crystal & symmetry & functional & remark & result \\
\hline
CuInZrSeS$_2$ & Cmcm, no. 63 & DFT (r2SCAN) & elastically unstable & density 5.11 g/cm³ \\
CaLaScHfO$_6$ & P2$_1$, no. 4 & DFT (r2SCAN) & - & density 6.33 g/cm³; energy above competing phases 5 meV/atom; cohesive energy 7.08 eV/atom \\
TlLa$_4$Te$_3$ & I4/mmm, no. 139 & r2SCAN+rVV10 & - & density 6.96 g/cm³; energy above competing phases -9 meV/atom; cohesive energy 4.90 eV/atom; states at Fermi level 0.37 per eV per atom \\
InTe$_2$ & Cmcm, no. 63 & r2SCAN+rVV10 & - & density 6.65 g/cm³; energy above competing phases 67 meV/atom; cohesive energy 2.84 eV/atom; states at Fermi level 0.25 per eV per atom \\
Y3HfAs4 & Cmmm & DFT (r2SCAN) & - & density 6.68 g/cm³; energy above competing phases 12 meV/atom; cohesive energy 5.41 eV/atom; states at Fermi level 0.21 per eV per atom \\
Li$_2$C$_2$O$_4$·10H$_2$O & P$\bar{1}$, no. 2 & r2SCAN+rVV10 & - & density 1.58 g/cm³; energy above competing phases 37 meV/atom; cohesive energy 3.96 eV/atom \\
Nb2Te & C2/m & DFT (r2SCAN) & - & density 8.28 g/cm³ \\
LiAl$_7$O$_2$N$_6$ & P$\bar{3}$m1, no. 164 & DFT (r2SCAN) & - & density 3.23 g/cm³; energy above competing phases 113 meV/atom; cohesive energy 5.67 eV/atom \\
Li2Se2 & P63/mmc & r2SCAN+D4 & - & density 3.71 g/cm³; energy above competing phases 59 meV/atom \\
Ti$_2$NbAl$_2$ & R$\bar{3}$m, no. 166 & DFT (r2SCAN) & - & density 4.71 g/cm³; energy above competing phases 203 meV/atom; cohesive energy 4.80 eV/atom; states at Fermi level 0.77 per eV per atom \\
CuRuO$_5$ & C2/c, no. 15 & r2SCAN+rVV10 & - & density 4.28 g/cm³; energy above competing phases 212 meV/atom; cohesive energy 4.17 eV/atom; states at Fermi level 0.33 per eV per atom \\
La2CuSiAl6 & P4mm & DFT (r2SCAN) & - & density 4.434 g/cm³; mean distance to the nearest neighbour 2.654 Å; lattice constant a 4.297 Å; lattice constant c 10.78 Å; mean distance from the Si site to its 5 nearest neighbours 2.572 Å \\